When zircon erbium orthovanadate (temperature: 300 K) is calculated with r2SCAN, the lattice thermal conductivity along the a axis is 7.2 W/(m K), the κL along b is 7.2 W/(m K) and the κ_lat (c axis) is 8.9 W/(m K).

We ran r²SCAN+rVV10 with HSE06 band edges on interstitial Sb (Sbᵢ) in rhombohedral ScSbSe₃ (R3m) (in the growth environment that most promotes this defect) (remark: further charges may be stable) and found that its energy of defect formation with the Fermi level at the gap centre is 2.33 eV.

We ran r2SCAN on TaRuSb (F-43m) (at 300 K) and found that its frequency at which the normalised accumulated lattice thermal conductivity reaches 50% is 76 cm⁻¹ and its frequency at which the normalised accumulated lattice thermal conductivity reaches 90% is 155 cm⁻¹.

We ran r²SCAN with HSE06 band edges on a Sn substitutional on As (SnAs) in zinc blende gallium arsenide (in the growth environment that most promotes this defect) and found that its defect formation energy at the valence band maximum (q = +1) is 1.08 eV, its defect formation energy at the valence band maximum (q = 0) is 1.08 eV and its defect formation energy at the valence band maximum (q = -1) is 1.50 eV.